Simulation summary

r²SCAN predicts that Pd4Pt3Ga (C2/m) has a Fermi-level DOS including spin-orbit effects of 1.09 per eV per atom.

HSE06 + spin-orbit coupling gives n-type carriers in Ca2 Sn1 (Pnma) a 600 K Seebeck coefficient when doped to 1e+18 carriers per cubic centimeter of -268 μV K⁻¹, a 600 K Seebeck coefficient when doped to 1e+19 carriers per cubic centimeter of -370 μV K⁻¹, a 600 K Seebeck coefficient when doped to 1e+20 carriers per cubic centimeter of -200 μV K⁻¹ and a 600 K Seebeck coefficient when doped to 1e+21 carriers per cubic centimeter of -74 μV K⁻¹.

r²SCAN gives Ba2 O10 Ta2 Te1 (Pbca) a mean atomic volume of 15.1 A^3/atom.

r2SCAN with HSE06 band edges gives a N$_\text{S}$ center in Be1 S4 Zn3 (I-42m) (remark: further charges may be stable) a (−1/+1) transition level above the valence band of 0.51 eV and a (−1/+1) transition level below the conduction band of 3.49 eV.

r²SCAN predicts that a (0 1 1)-oriented Nb1 Re1 Si1 surface (Ima2) (outermost layer Nb, subsurface Nb and 2 Si) has a vacuum work function of 4.30 eV.

r²SCAN predicts that C1 Hf6 N3 (Pm) has an incompressibility of 211 GPa.

r2SCAN+rVV10 predicts that amorphous Ga–As–Se (30 at.% Ga, 21 at.% As and 49 at.% Se) (remark: a learned potential made the glass; this method failed its lab check; its conductivities tend to be low) has an AF thermal conductivity at room temperature of 0.212 W m-1 K-1 and a thermal diffusivity D at room temperature of 0.143 mm²/s.

HSE06 gives LaAg2Zn (R-3m) (remark: doubtful: it includes the strain energy of another functional's geometry) an enthalpy of formation of -0.25 eV atom⁻¹.